- CrRb2Cl4F2 in Fmmm: r2SCAN+U+rVV10 energy above hull 75 meV/atom, density 3.09 g/cm³
- SrB2O4 in P21/c: DFT-r2SCAN energy above hull 0.0 meV/atom, cohesive energy 6.57 eV/atom, density 4.08 g/cm³